Calculated properties

Within r²SCAN+SOC, SnMgAg2Te4 in I-42m (remark: The undoped crystal's own electrons and holes change the coefficient by 10 μV/K or more up to 10¹⁹ per cm³ at 600 K and up to 10¹⁹ at 900 K, and the second set's often at heavier doping and lower temperature too. Those values, of which some even have their sign reversed, hang on the gap, and on giving electrons and holes the same relaxation time. r2SCAN usually makes a gap too narrow. HSE06 gives these bands a gap of 0.64 eV) is found to have a thermopower of the undoped material at room temperature assuming DOS-proportional scattering of -417 uV/K, a thermopower of the undoped material at 600 K assuming DOS-proportional scattering of -215 uV/K and a thermopower of the undoped material at 900 K assuming DOS-proportional scattering of -145 uV/K.

CaTe2 in I4/mcm was studied in r²SCAN+SOC (remark: The undoped crystal's own electrons and holes change the coefficient by 10 μV/K or more up to 10¹⁸ per cm³ at 300 K, up to 10¹⁹ at 600 K and up to 10²⁰ at 900 K, and the second set's often at heavier doping and lower temperature too. Those values, of which some even have their sign reversed, hang on the gap, and on giving electrons and holes the same relaxation time. r2SCAN usually makes a gap too narrow. HSE06 gives these bands a gap of 0.58 eV), where its thermopower of the undoped material at room temperature assuming DOS-proportional scattering equals 446 uV/K, its thermopower of the undoped material at 600 K assuming DOS-proportional scattering equals 241 uV/K and its thermopower of the undoped material at 900 K assuming DOS-proportional scattering equals 171 uV/K.

La6Ge3S14 in P3 was studied in r²SCAN+SOC, where its thermopower of the undoped material at 900 K assuming DOS-proportional scattering equals -547 uV/K.

Within r²SCAN+SOC, ZrHfBa2S6 in Fm-3m (remark: The undoped crystal's own electrons and holes change the coefficient by 10 μV/K or more up to 10¹⁹ per cm³ at 900 K, and the second set's often at heavier doping and lower temperature too. Those values, of which some even have their sign reversed, hang on the gap, and on giving electrons and holes the same relaxation time. r2SCAN usually makes a gap too narrow. HSE06 gives these bands a gap of 1.25 eV) is found to have a thermopower of the undoped material at 600 K assuming DOS-proportional scattering of -666 uV/K and a thermopower of the undoped material at 900 K assuming DOS-proportional scattering of -456 uV/K.

Within HSE06+SOC, antiperovskite Ca3BiN in Pm-3m is found to have a thermopower of the undoped material at room temperature assuming DOS-proportional scattering of 741 uV/K, a thermopower of the undoped material at 600 K assuming DOS-proportional scattering of 404 uV/K and a thermopower of the undoped material at 900 K assuming DOS-proportional scattering of 277 uV/K.

Within r²SCAN+SOC, TlBr2 in Pnna is found to have a thermopower of the undoped material at 900 K assuming DOS-proportional scattering of -957 uV/K.

InO in I4/mmm was studied in HSE06+SOC, where its thermopower of the undoped material at 900 K assuming DOS-proportional scattering equals -892 uV/K.

2H-MoSeS in P63mc was studied in HSE06+SOC, where its thermopower of the undoped material at 900 K assuming DOS-proportional scattering equals 583 uV/K.

Ruddlesden-Popper Zr2Ba3S7 in I4/mmm was studied in HSE06+SOC, where its thermopower of the undoped material at 600 K assuming DOS-proportional scattering equals -1039 uV/K and its thermopower of the undoped material at 900 K assuming DOS-proportional scattering equals -722 uV/K.

Within HSE06+SOC, Bi2Ge3Te6 in R3m is found to have a thermopower of the undoped material at room temperature assuming DOS-proportional scattering of 15 uV/K, a thermopower of the undoped material at 600 K assuming DOS-proportional scattering of 24 uV/K and a thermopower of the undoped material at 900 K assuming DOS-proportional scattering of 31 uV/K.

antiperovskite AlDy3C was studied in r²SCAN+SOC (remark: The undoped crystal's own electrons and holes change the coefficient by 10 μV/K or more up to 10²⁰ per cm³ at 300 K, up to 10²¹ at 600 K and up to 10²¹ at 900 K, and the second set's often at heavier doping and lower temperature too. Those values, of which some even have their sign reversed, hang on the overlap, and on giving electrons and holes the same relaxation time. r2SCAN can close a real gap. In the DFT code and without spin-orbit coupling, HSE06 gives these bands no gap), where its thermopower of the undoped material at room temperature assuming DOS-proportional scattering equals -16 uV/K, its thermopower of the undoped material at 600 K assuming DOS-proportional scattering equals -25 uV/K and its thermopower of the undoped material at 900 K assuming DOS-proportional scattering equals -45 uV/K.